DFT results

crystal, space group, theory, remark, result
O3-NaTiS2, R-3m, DFT-r2SCAN, -, volume of the unit cell (hexagonal axes) 220.2 Å³; number of formula units Z 3
T′-La2CuO4, I4/mmm, DFT-HSE06, -, unit cell volume 200.2 Å³; number of formula units Z 2
triclinic C10H4Fe2O7S, P-1, r²SCAN+rVV10, -, unit cell volume (48 atoms) 609.1 Å³; volume per atom 12.69 Å³
orthorhombic B2NSb, Amm2, PBE+D3(BJ), -, unit cell volume (Z = 2) 108.3 Å³
rhombohedral MgCN2, R-3m, DFT-PBE, -, "volume of the unit cell (hexagonal axes, Z = 3) 135.9 Å³"
tetragonal TiAg3, I4/mmm, DFT-HSE06, -, unit cell volume (Z = 2) 139.9 Å³; volume per atom 17.49 Å³
cubic Fe, Fm-3m, PW91, doubtful, cell volume 41.04 Å³; number of atoms in the cell 4
rhombohedral KSmSe2, R-3m, DFT-PBEsol, -, "unit-cell volume (hexagonal axes, 12 atoms) 355.1 Å³; volume per atom 29.59 Å³"
hexagonal Mg3Y3PtAgAl, P-6, r²SCAN-L, -, volume of the unit cell (Z = 1) 203.8 Å³; volume per atom 22.64 Å³
LaCoN3, P21/m, DFT-r2SCAN, -, volume of the unit cell (Z = 2) 131.4 Å³; volume per atom 13.14 Å³
hexagonal La2MoN2O2, P-6m2, SevenNet-0 (machine-learned potential), doubtful: it relaxed to a cell whose proportions differ from the given one's by over 8%, unit cell volume (7 atoms) 116.1 Å³
triclinic CuC2N2S2, P-1, PBE+D3(BJ), -, cell volume 117.2 Å³; number of formula units Z 1
triclinic AgIrF6, P-1, DFT-r2SCAN, -, volume of the conventional unit cell 115.7 Å³; number of formula units Z 1
Mg2CdAg3Cu2, C222, DFT-HSE06, -, volume of the unit cell 270.8 Å³; number of atoms in the cell 16
trigonal NiMnFeF6, P312, r²SCAN+U, -, volume of the conventional unit cell (9 atoms) 106.2 Å³; volume per atom 11.80 Å³
YInO3, Pnma, DFT-PBEsol, -, volume of the unit cell (Z = 4) 256.7 Å³